VBO4 (I-4, #82) was studied in PBEsol, of the electrons alone, at long wavelengths, where its RI equals 1.880 and its optical birefringence equals 0.002. BaGeS3 (P2_1/c, #14) was studied in r2SCAN, of the electrons alone, at long wavelengths, where its RI equals 2.187 and its optical birefringence equals 0.172. disilver dimolybdate (P-1, #2) was studied in B3LYP (remark: it relaxed far from the starting structure; of the electrons alone, at long wavelengths), where its RI equals 2.02 and its optical birefringence equals 0.145. As measured, RbI (Fm-3m) has a refractive index of 1.615 (at 2000 nm). Within HSEsol, rock-salt rubidium iodide (remark: of the electrons alone, at long wavelengths) is found to have a RI of 1.64 and an optical birefringence of 0.000.